Simulation summary

compound	space group	functional	1D RMS atomic displacement (O, 0 K) [pm]	1D RMS atomic displacement (O, 300 K) [pm]	1D RMS atomic displacement (Se, 0 K) [pm]	1D RMS atomic displacement (Se, 300 K) [pm]	1D RMS atomic displacement (Bi, 0 K) [pm]	1D RMS atomic displacement (Bi, 300 K) [pm]
Bi2O2Se	#139	r²SCAN	5.7	9.0	5.0	12.2	3.5	10.3